First-principles data

Q: What does r²SCAN+rVV10 give for GaLiBr4 (P21/c) (remark: without LO-TO splitting)?
A: The highest zone-center phonon is 311 cm⁻¹.

Task: estimate the r2SCAN meta-GGA result for AgPt2PdSc4 (R-3m).
Answer: width of hyperbolic range 0.00 eV and mean interband ε2 from 800 to 2500 nm 26

Task: estimate the r²SCAN+rVV10 result for LuCsS2 (P63/mmc) (calculated at 600 K).
Answer: median free path (heat carriers) 13 nm, median speed (heat carriers) 2.0 km/s and median lifetime (heat carriers) 6.7 ps

Q: What does r2SCAN meta-GGA give for Ga2AuPdBa (P4/nmm)?
A: The unscreened plasma energy of free electrons is 4.37 eV, the least unscreened plasma energy over polarisations is 3.35 eV, the lowest plasmon is 10.78 eV, the plasmonic quality −ε1/ε2 at 633 nm is 0.98, the sunlight absorbed by an opaque piece is 31 % and the daylight through a 10 nm film is 32 %.

Q: What does r2SCAN meta-GGA give for Zr4NiZn3 (P4/mmm)?
A: The states at the Fermi level is 0.48 per eV per atom.

Task: estimate the r2SCAN meta-GGA result for V8MoCr2 (C2/m).
Answer: shear modulus 42 GPa

Task: estimate the HSE06 hybrid DFT result for a (101) slab of GaInAg2Te4 (I-4) (Te termination above In, from the bulk band edges).
Answer: surface ionization energy 5.43 eV

Q: What does r²SCAN+rVV10 give for Pm-3m TiIr3(100) on I41/a SrZnF4(001)?
A: The shortest distance across is 1.89 Å and the interface dipole is -0.22 eV.

Q: What does an optimally tuned hybrid with spin-orbit coupling give for Cd3Cs2S4 (Ibam)?
A: The calculated band gap is 3.64 eV.

Task: estimate the r2SCAN meta-GGA result for Pt4Pd4W (I4/mmm).
Answer: field gradient Vzz (W) -7.37 ×10²¹ V/m², field gradient's asymmetry (W) 0.00, field gradient Vzz (Pd) 4.80 ×10²¹ V/m², field gradient's asymmetry (Pd) 0.38, quadrupole coupling size (Pd) 76.6 MHz and highest NQR line (Pd) 22.4 MHz

Q: What does DFT-LDA give for TiMnCl6 (R-3)?
A: The largest spin moment on one atom is 4.218 μB.

Q: What does HSE06 + SOC give for ZrS2 (R-3m)?
A: The undoped Seebeck coefficient (a, 900 K) is -551 μV/K and the undoped Seebeck coefficient (c, 900 K) is 753 μV/K.